formula & space group & case & functional & remark & result \\
\hline
monoclinic BaTeO4 & #14 & conduction electrons & HSE06 with spin–orbit coupling & - & highest power factor over relaxation time (300 K) 3.0 ×10¹⁰ W/(m K² s); highest power factor over relaxation time (600 K) 8.1 ×10¹⁰ W/(m K² s); highest power factor over relaxation time (900 K) 13 ×10¹⁰ W/(m K² s) \\
perovskite KMgF3 & Pm-3m & holes & r2SCAN with spin–orbit coupling & - & highest power factor over relaxation time (300 K) 33 ×10¹⁰ W/(m K² s); highest power factor over relaxation time (600 K) 51 ×10¹⁰ W/(m K² s); highest power factor over relaxation time (900 K) 61 ×10¹⁰ W/(m K² s) \\
orthorhombic ZnCaBaSb2 & #36 & p-type conduction & HSE06 with spin–orbit coupling & - & highest power factor over relaxation time (300 K) 3.4 ×10¹⁰ W/(m K² s); highest power factor over relaxation time (600 K) 11 ×10¹⁰ W/(m K² s); highest power factor over relaxation time (900 K) 21 ×10¹⁰ W/(m K² s) \\
IrSbS4 & C2/m & electrons & r2SCAN with spin–orbit coupling & The undoped crystal's own electrons and holes change the coefficient by 10 μV/K or more up to 10¹⁸ per cm³ at 900 K, and the second set's often at heavier doping and lower temperature too. Those values hang on the gap, and on giving electrons and holes the same relaxation time. r2SCAN usually makes a gap too narrow. HSE06 gives these bands a gap of 1.78 eV & highest power factor over relaxation time (with a coefficient of at least 100 microvolt per K, 300 K) 14 ×10¹⁰ W/(m K² s) \\
tetragonal Ga2Te3 & #109 & conduction electrons & r2SCAN with spin–orbit coupling & The undoped crystal's own electrons and holes change the coefficient by 10 μV/K or more up to 10¹⁸ per cm³ at 900 K, and the second set's often at heavier doping and lower temperature too. Those values hang on the gap, and on giving electrons and holes the same relaxation time. r2SCAN usually makes a gap too narrow. HSE06 gives these bands a gap of 1.41 eV & highest power factor over relaxation time (with a coefficient of at least 100 microvolt per K, 300 K) 12 ×10¹⁰ W/(m K² s) \\
monoclinic ZrAg2Sr2S5 & #12 & p-type conduction & HSE06 with spin–orbit coupling & - & highest power factor over relaxation time (300 K) 4.0 ×10¹⁰ W/(m K² s); highest power factor over relaxation time (600 K) 9.7 ×10¹⁰ W/(m K² s); highest power factor over relaxation time (900 K) 17 ×10¹⁰ W/(m K² s) \\
chalcopyrite GaAgS2 & - & p-type conduction & HSE06 with spin–orbit coupling & - & highest power factor over relaxation time (with a coefficient of at least 100 microvolt per K, 300 K) 16 ×10¹⁰ W/(m K² s) \\
monoclinic Ti6Sr2O11N2 & #8 & conduction electrons & r2SCAN with spin–orbit coupling & - & highest power factor over relaxation time (300 K) 7.6 ×10¹⁰ W/(m K² s); highest power factor over relaxation time (600 K) 10 ×10¹⁰ W/(m K² s); highest power factor over relaxation time (900 K) 13 ×10¹⁰ W/(m K² s) \\